When Li2MnHfO4 (space group I-4m2) is calculated with r2SCAN+U, the energy above hull is 21 meV/atom, the density is 6.21 g/cm³ and the formation energy with spin-orbit coupling is -2.780 eV/atom. We ran r2SCAN on Na3Nd2YS6 (space group C2/m) (remark: 4f levels left out) and found that its energy above hull is 4 meV/atom and its density is 3.70 g/cm³.